DFT results

Calculations on Sc2CN (space group #123) with DFT (PBEsol) yield a volume of the unit cell of 47.23 Å³ and a number of formula units Z of 1.
Calculations on Pd2Se3S (space group #7) with rev-vdW-DF2 yield a volume of the conventional unit cell of 247.4 Å³ and a number of atoms in the cell of 12.
Calculations on HfZrSiGeO8 (space group I-4) with DFT (PBE) yield a unit-cell volume (24 atoms) of 247.7 Å³.
With MACE-MPA-0 (machine-learned potential), we obtain for double perovskite ScPb2SbO6 a unit-cell volume (Z = 4) of 551.3 Å³ and a volume per atom of 13.78 Å³.
Calculations on Ba2Mg4Ge3Si (space group #115) with r2SCAN meta-GGA yield a cell volume of 245.9 Å³, a number of atoms in the cell of 10 and a volume per atom of 24.59 Å³.
With DFT (PBEsol), we obtain for Zr4C3 (space group R-3m) a unit cell volume (hexagonal axes) of 305.2 Å³, a number of formula units Z of 3 and a volume per atom of 14.53 Å³.
Calculations on CaIn2PbBr6 (space group #146) with r²SCAN+SOC yield a cell volume (hexagonal axes) of 1107 Å³ and a number of formula units Z of 3.
With r²SCAN+rVV10, we obtain for K2ZrO3 (space group #12) a cell volume of 365.8 Å³ and a number of formula units Z of 4.
Calculations on GdYCr2O8 (space group #119) with r²SCAN+U yield a unit-cell volume (24 atoms) of 321.1 Å³.
Calculations on Al2Ga3N3O3 (space group #25) with r²SCAN50 yield a unit cell volume of 127.3 Å³ and a number of formula units Z of 1.
Calculations on In2PN (space group #160) with DFT (PBEsol) yield a volume of the unit cell (hexagonal axes) of 241.8 Å³ and a number of formula units Z of 3.
With r²SCAN+D3(BJ), we obtain for Al (space group #229) a conventional cell volume of 31.58 Å³ and a number of atoms in the cell of 2.
Calculations on ScBiO3 (space group #161) with MACE-MPA-0 (machine-learned potential) yield a unit cell volume (hexagonal axes, Z = 6) of 427.5 Å³ and a volume per atom of 14.25 Å³.
With AM05, we obtain for B2 MgAg (space group Pm-3m) a unit cell volume of 35.80 Å³ and a number of formula units Z of 1.
Calculations on α-Na2MoO4 with revPBE yield a unit cell volume of 822.6 Å³, a number of formula units Z of 8 and a volume per atom of 14.69 Å³.
With r2SCAN meta-GGA, we obtain for Os7Si8 (space group #146) a unit-cell volume (hexagonal axes, Z = 3) of 617.4 Å³.